Mg2Rh4InGe [No. 123] by DFT-r2SCAN → resistivity times mean free path along worst axis 24.8 ×10⁻¹⁶ Ω m²